formula; space group; system; theory; remark; dissociative adsorption barrier of gas-phase N2 (r2SCAN) [eV]; E_a(N2* dissociation, r2SCAN) [eV]; r2SCAN TS energy for N2 dissociation relative to the gas-phase molecule and clean surface [eV]; dissociative chemisorption energy of N2 with fragments on neighbouring sites at the r²SCAN level [eV]
ZnCuNd; #62; (101) surface; r²SCAN; on (101), next to Cu, Nd and Zn; 0.10; 0.88; 0.10; -1.90